LAK predicts that L12 Pt3Mg has an electronic density of states near the Fermi level (within about 0.4 eV) of 0.773 states/eV per atom.
MS-B86bl predicts that orthorhombic Ta2NbWS8 in Pmm2 has an electronic density of states near the Fermi level (within about 0.4 eV) of 0.514 states/eV per atom.
GGA-PBEsol gives a Ti substitutional on Au in A15 V3Au (1 in 8) an electronic density of states near the Fermi level (within about 0.4 eV) of 1.296 states/eV per atom.
r²SCAN predicts that rhombohedral B7N3As2Sb2 in R3m has an electronic density of states near the Fermi level (within about 0.4 eV) of 0.094 states/eV per atom.
HSE gives a neutral C vacancy (site 1 of 3) in Hf5ZrC6 in P-3m1 (36-atom cell) an electronic density of states near the Fermi level (within about 0.4 eV) of 0.094 states/eV per atom.
r2SCAN+SOC predicts that a Ta substitutional on vanadium (site 2 of 3) in monoclinic V5Al in C2/m (1 in 20) has an electronic density of states near the Fermi level (within about 0.4 eV) of 1.014 states/eV per atom.
r²SCAN predicts that tetragonal Cr4Ga in I4/m has an electronic density of states near the Fermi level (within about 0.4 eV) of 0.631 states/eV per atom and a highest zone-center phonon frequency of the computed cell of 344.4 cm^-1.
GGA-PBEsol predicts that orthorhombic Fe5CoPt4 in Pmmm has an electronic density of states near the Fermi level (within about 0.4 eV) of 0.927 states/eV per atom, a spin polarization around the Fermi energy of -30.01 % and a largest local magnetic moment (spin contribution) of 2.888 μB.